Simulation summary

bilayer with SnSe on top of MoS₂ | r2SCAN+rVV10 with HSE06 band edges (remark: this method failed a lab check: barrier for holes) | band offset VBM(MoS₂) − VBM(SnSe): -1.37 eV
BiOCl on MoO3 | r2SCAN+rVV10 with HSE06 band edges (remark: this method failed a lab check: barrier for holes) | band offset VBM(MoO₃) − VBM(BiOCl): -1.44 eV
bilayer with WTeSe on top of HfSe₂ | r2SCAN+rVV10 with HSE06 band edges (remark: this method failed a lab check: barrier for holes) | band offset VBM(HfSe₂) − VBM(WTeSe): -0.453 eV
bilayer with PtSeTe on top of HfSe₂ | r2SCAN+rVV10 with HSE06 band edges (remark: unreliable, as it has next to no gap; this method failed a lab check: barrier for holes) | band offset VBM(HfSe₂) − VBM(PtSeTe): -0.930 eV